Simulation summary

Crystal	Symmetry	Theory	rms band velocity at the Fermi level [×10⁵ m/s]	Largest intraband plasma frequency [eV]
orthorhombic BaSr2	No. 62	r2SCAN	2.34	1.40